Simulation summary

With HSE06 hybrid DFT, we obtain for monoclinic Sr₂PuHfN₄ in P2/m, monoclinic a calculated bandgap of 0.63 eV.